Calculated properties

r2SCAN meta-GGA gives the Pt-Cd-In compound Pt₁₀CdIn (Cmmm) (m/n superlattice, m = 2, n = 2) a formation enthalpy of -0.22 eV per atom.
rev-vdW-DF2 gives GeSeTe (P1) a formation enthalpy of -0.06 eV per atom.